Computed values

| crystal | symmetry | experimental value | functional | AFQMC cohesive energy [eV/atom] | fraction of the cohesive energy due to electron correlation [%] |
|---|---|---|---|---|---|
| orthorhombic AlSiS | Cmcm, No. 63 | - | AFQMC on cohesion (with the RPA's size correction) | 4.38 | 34.2 |
| tetragonal MgGa₂GeN₄ | I4̄2m, No. 121 | - | AFQMC on cohesion (with the RPA's size correction) | 4.55 | 45.6 |
| montroydite (HgO) | Pnma | cohesive energy = 400 kJ/mol, or 2.07 eV per atom (heats of formation) | AFQMC on cohesion (with the RPA's size correction) | 2.07 | 87.2 |